When La3Al9Ge2 [Immm] is calculated with r2SCAN, the energy above hull (E_hull) is 109 meV atom⁻¹, the cohesion energy is 4.08 eV/atom, the DOS(EF) is 0.38 per eV per atom, the bare linear specific-heat coefficient γb is 12.6 mJ/(mol K²) and the theoretical density is 4.52 g/cm^3.

We ran r2SCAN on Hf6CoCu [I4/mmm, No. 139] and found that its energy above hull (E_hull) is 51 meV atom⁻¹, its cohesion energy is 5.96 eV/atom, its DOS(EF) is 0.64 per eV per atom, its bare linear specific-heat coefficient γb is 12.16 mJ/(mol K²), its theoretical density is 12.89 g/cm^3 and its spin-orbit-corrected formation energy per atom is -0.115 eV/atom.